Simulation summary

r2SCAN run on Ti2SnO6 in No. 162 finished: cell volume V = 96.75 Å³, number of atoms in the cell = 9, volume per atom = 10.75 Å³
r2SCAN run on ZrSn2O6 in P-31m finished: cell volume V (9 atoms) = 110.1 Å³
r2SCAN run on Zr4Si5Se3 in No. 99 finished: cell volume V = 221.6 Å³, number of atoms in the cell = 12
r²SCAN+rVV10 run on Hf3BeSi2Te in Cmcm finished: cell volume V = 510.4 Å³, number of atoms in the cell = 28, volume per atom = 18.23 Å³
r2SCAN run on LiZn2GaAl in F222 finished: cell volume V (20 atoms) = 347.6 Å³
LDA run on LiCu2VSe2S2 in P2 finished: cell volume V (Z = 1) = 164.8 Å³
r2SCAN run on BaYF5 in No. 11 finished: cell volume V = 455.6 Å³, number of atoms in the cell = 28
rev-vdW-DF2 run on In2Al2N3P in No. 25 finished: cell volume V = 121.9 Å³, number of atoms in the cell = 8, volume per atom = 15.23 Å³
r²SCANh run on Li2TiWO6 in No. 146 finished: cell volume V (hexagonal axes) = 312.9 Å³, number of formula units Z = 3, volume per atom = 10.43 Å³
LDA run on Sn2WTeS8 in No. 25 (remark: doubtful: the cells may differ in a second way, such as a distortion that only some of them made, so their differences needn't come from the stated change) finished: cell volume V = 261.5 Å³, number of atoms in the cell = 12
PBEsol run on Hf2NbTaTiC5 in No. 44 finished: cell volume V (Z = 2) = 225.8 Å³
r2SCAN run on NiCuIn2 in No. 12 finished: cell volume V = 422.6 Å³, number of atoms in the cell = 24
PBEsol run on Sc3Ru4Sn in No. 229 finished: cell volume V (Z = 2) = 253.4 Å³
PBEsol run on Nb2Fe in No. 139 finished: cell volume V = 91.45 Å³, number of formula units Z = 2
PBEsol run on B1 hafnium(III) nitride finished: cell volume V = 90.97 Å³, number of atoms in the cell = 8, volume per atom = 11.37 Å³
r²SCAN+rVV10 run on C6H18F4GeP2 in No. 14 finished: cell volume V = 567.9 Å³, number of atoms in the cell = 62, volume per atom = 9.160 Å³